Computed values

* Ca(111) deposited on O-ended delafossite-type PdCoO2(0001): r2SCAN+rVV10 (remark: this method failed its lab check) work of separation 5.29 J/m², work of adhesion (at most twice the metal's surface energy) 1.12 J/m², contact angle 0 degrees
* AlGeTe in bilayer form: r2SCAN+rVV10 (remark: this method failed a lab check: work of separation) work of separation 0.239 J/m²
* tetragonal PtS(100)/hexagonal CaAgAs(0001): r2SCAN+rVV10 work of separation 1.94 J/m², shortest distance across 2.41 Å, interface dipole 2.36 eV
* cubic PtSn2(111)/tetragonal TaO2(100): r2SCAN+rVV10 work of separation 0.637 J/m², shortest distance across 2.30 Å, contact potential -0.273 eV